Simulation summary

We ran r2SCAN on TaMn4Zn [F-43m] and found that its ħω_p (intraband, unscreened) is 2.46 eV, its lowest plasmon frequency is 16.64 eV, its plasmonic FOM (−Re ε/Im ε) at 633 nm is 0.19, its solar absorptance αs (opaque) is 37 %, its VLT (10 nm film) is 16 % and its average interband dielectric loss factor ε″ over the 800–2500 nm band is 55.
We ran r2SCAN + spin-orbit coupling on CuZn3InS5 [P1] (remark: The undoped crystal's own electrons and holes change the coefficient by 10 μV/K or more up to 10¹⁸ per cm³ at 900 K, and the second set's often at heavier doping and lower temperature too. Those values hang on the gap, and on giving electrons and holes the same relaxation time. r2SCAN usually makes a gap too narrow. HSE06 gives these bands a gap of 2.18 eV) and found that its thermopower S (undoped, T = 900 K) is -650 uV/K.
When Y3Tl3ZrTe8 [R-3m] is calculated with r2SCAN, the ΔHf is -1.22 eV/atom.
We ran r2SCAN on BaCaMgP2 [Cmc21] and found that its r2SCAN electron-phonon coupling constant λ at a doping of 0.1 holes per atom is 0.22, its r2SCAN ωln for hole doping of 0.1 per atom is 16.9 meV, its r2SCAN-based critical temperature for superconductivity in anisotropic theory under p-type doping of 0.1 holes per atom is 0.0 K and its r2SCAN superconducting transition temperature at a doping of 0.1 holes per atom is 0.0 K.
We ran r2SCAN on YSc2Sn [Cmcm] and found that its antiferromagnetic transition temperature is 84 K, its TMF is 179 K, its θCW is 42 K, its bandwidth of the spin-wave dispersion is 180 meV, its fastest spin-wave speed is 34 km s⁻¹ and its minimum magnon velocity v_min is 4.1 km s⁻¹.
We ran r2SCAN+rVV10 on BaSn2Bi [Cmcm] and found that its ΔHf is -0.52 eV/atom.
When a Tl2BeF4(001)/Sr2ZnN2(001) stack is calculated with r2SCAN+rVV10 with HSE06 band edges, the valence band offset ΔEv (positive if lower in the substrate) is -3.80 eV and the conduction band offset ΔEc (positive if lower in the substrate) is -0.36 eV.
When a lanthanum-site vacancy in orthorhombic perovskite lanthanum indate (optimal growth conditions for forming the defect) is calculated with r2SCAN with HSE06 band edges (remark: further charges may be stable), the formation energy at the VBM for charge state +3 is 3.86 eV, the formation energy at the VBM for charge state +1 is 3.74 eV, the formation energy at the VBM for charge state 0 is 5.67 eV, the formation energy at the VBM for charge state -1 is 6.26 eV, the formation energy at the VBM for charge state -2 is 7.10 eV and the formation energy at the VBM for charge state -3 is 8.75 eV.
We ran r2SCAN+U on La2Ni2O5 [C2/c] and found that its r2SCAN+U BTE phonon MFP at 50% thermal conductivity accumulation at 300 K is 20.8 nm and its four-phonon contribution to the total scattering rate of heat-carrying phonons at 300 K (BTE, r2SCAN+U) is 8.2 %.
We ran r2SCAN+rVV10 on Ce4O4I3Br [P4mm] and found that its average Bader volume of Ce is 19.2 Å^3, its average Bader volume of O is 12.9 Å^3, its average Bader volume of I is 43.7 Å^3 and its average Bader volume of Br is 34.2 Å^3.
We ran r2SCAN on Ba2Zn3 [Cmce] and found that its unscreened plasma frequency is 2.97 eV, its rms band velocity at the Fermi level is 3.53 ×10⁵ m/s, its ρλ is 21.5 ×10⁻¹⁶ Ω m², its lowest free-carrier plasma energy is 2.43 eV, its maximum plasma frequency is 3.77 eV and its electrical resistivity times electron mean free path (ρ·λ) for transport along the best axis is 14.8 ×10⁻¹⁶ Ω m².
When a (110)-oriented surface of C7H9BrCuN [C2/c] (top layer half a layer of H, then H (out of CH), CH (out of C2H), H, H, half a layer of C, C, C (out of C2H), C (out of CH), 3 H, C, half a layer of H and C) is calculated with r2SCAN+rVV10, the vertical relaxation of surface hydrogen (negative towards the centre of the slab) is -0.10 Å.
When Cu5Cr2O2(PO4)4 [C2/m] is calculated with r2SCAN+U, the magnetic ordering (Curie) temperature is 24 K, the TMF is 126 K, the θCW is -88 K and the bandwidth of the spin-wave dispersion is 44 meV.
When W3Te2Se4 [P-6m2] is calculated with HSE06 + spin-orbit coupling, the a-axis electrical conductivity per relaxation time σ/τ of the undoped material at 600 K is 0.0057 ×10¹⁸ per Ω m s and the a-axis electrical conductivity per relaxation time σ/τ of the undoped material at 900 K is 0.11 ×10¹⁸ per Ω m s.
We ran r2SCAN on TlLa(SeO3)2 [C2/c] and found that its EFG tensor eigenvalue Vzz for Tl is -12.5 ×10²¹ V/m², its electric field gradient asymmetry η at the thallium nucleus is 0.63, its EFG tensor eigenvalue Vzz for La is 8.91 ×10²¹ V/m², its electric field gradient asymmetry η at the lanthanum nucleus is 0.60, its abs(CQ) for La is 44.4 MHz and its highest NQR transition frequency for La is 9.16 MHz.
When M'-yttrium tantalate [P2/c] is calculated with r2SCAN (on a learned potential's structures, which DFT didn't relax again where its forces were small, with any size correction from that potential's own relaxations) (remark: here with no correction for the supercell's size), the 3D percolation barrier for vacancy-mediated O migration is 2.17 eV.
When AgMnCl4 [C2/c] is calculated with r2SCAN+U+rVV10, the m*e (∥ layers) is 6.4 m₀, the me* (DOS) is 6.4 m₀, the effective density of states at the conduction band edge at 300 K is 4e+20 per cm³, the energy separation to the next conduction band of the same spin is 0.00 eV, the hole effective mass mh* is 2.6 m₀ and the mh* (∥ layers) is 2.3 m₀.
We ran r2SCAN on Li8CeO6 [R-3] and found that its C11 is 157 GPa, its C12 is 48.4 GPa, its C13 is 46.4 GPa, its C33 is 160 GPa, its C44 is 55.3 GPa and its C14 is -6.1 GPa.
When Rh4NiCu5 [P3m1] (+1% biaxial strain in (0001), no Poisson relaxation) is calculated with HISS, the calculated electronic band gap is 0.00 eV.
We ran r2SCAN+rVV10 on amorphous Ge0.13Te0.11Se0.27S0.49 (remark: a learned potential made the glass) and found that its mass per unit volume is 3.397 g/cm³, its modulus of elasticity is 13.016 GPa, its average coordination number Z is 2.283, its average nearest-neighbor bond length is 2.292 Å and its E_form is -0.029 eV/atom.
We ran r2SCAN on a titanium atom occupying a hafnium lattice site in HfTaAl4 [F-43m] (1-in-4 replacement) and found that its near-Fermi-level density of states (DOS, window half-width ≈ 0.4 eV) is 0.452 states/eV per atom.
We ran HISS on In4GaPSb4 [Cm] and found that its calculated electronic band gap is 0.62 eV.
We ran r2SCAN on Sr5Mg4In [P4/mmm] and found that its Sr 4d partial density of states at the Fermi level per eV per Sr atom is 0.92, its In 5s partial density of states at the Fermi level per eV per In atom is 0.028 and its In 5p partial density of states at the Fermi level per eV per In atom is 0.77.
We ran rVV10 on RuAlCl6 [R-3m] (under uniaxial strain of +2% in the [0001] direction) (remark: not the ground state) and found that its mean atomic volume is 30.4 Å3/atom.